DFT results

Compound & Space group & Functional & Remark & Result \\
\hline
Fe2PtPdNi8 & Pm & DFT (PBE) & - & unit cell volume 142.9 Å³; number of formula units Z 1; volume per atom 11.91 Å³ \\
Mg$_2$Ti$_3$Ag & P4/mmm & optB88-vdW & doubtful: it relaxed to a cell whose proportions differ from the given one's by over 8% & volume of the unit cell (Z = 1) 109.2 Å³ \\
CaTi4O8 & R-3m & MACE-MPA-0 (machine-learned potential) & - & volume of the unit cell (hexagonal axes) 520.1 Å³; number of atoms in the cell 39 \\
LaCuOSe & P4/nmm & BLYP & - & unit cell volume (Z = 2) 157.1 Å³ \\
Sc$_3$O$_4$ & I4/mmm & r2SCAN meta-GGA & - & cell volume 163.2 Å³; number of atoms in the cell 14 \\
MnAgIn2Se4 & I-42m & DFT (PBEsol) & - & unit-cell volume (16 atoms) 433.3 Å³ \\
CsHg$_2$GaSe$_4$ & I222 & r2SCAN meta-GGA & - & unit cell volume (Z = 2) 528.7 Å³ \\
rock salt ScN & - & r²SCAN+rVV10 & - & unit cell volume 90.48 Å³; number of atoms in the cell 8 \\
La2TaNb3Au4 & C222 & r2SCAN meta-GGA & - & unit cell volume 437.9 Å³; number of formula units Z 2; volume per atom 21.89 Å³ \\
Cs$_{16}$Ag$_8$LaSc$_7$Br$_{48}$ & Fm$\bar{3}$m & HSEsol & - & cell volume V 10530 Å³; number of formula units Z 4 \\
ordered In$_{0.8}$Al$_{0.2}$P & Imm2 & DFT-LDA & - & volume of the conventional unit cell 476.0 Å³; number of atoms in the cell 20 \\
Cd3Hg5Te8 & R3m & Stillinger-Weber (force field) & - & volume of the unit cell (hexagonal axes) 1623 Å³; number of formula units Z 3 \\
Sn$_2$Ge$_7$Si$_3$ & P3m1 & HISS & - & cell volume V 282.6 Å³; number of atoms in the cell 12 \\
Li2Cu3Ni3 & Fmmm & TM & - & cell volume 344.7 Å³; number of atoms in the cell 32 \\
InAsO$_4$ & I4$_1$/a & HSE06 hybrid DFT & - & volume of the unit cell (24 atoms) 261.1 Å³ \\
CdGa$_2$Se$_4$ & P$\bar{4}$2m & PET-MAD-S 1.6 (machine-learned potential) & - & unit cell volume 182.3 Å³; number of formula units Z 1 \\